Computed values

Task: estimate the r2SCAN result for monoclinic AlV$_{3}$O$_{9}$ in C2/c, #15.
Answer: hole mass (at 7° from the normal to the bc plane) 2.8 m_e, hole mass (at 7° from c) 26 m_e and hole mass (along b) 29 m_e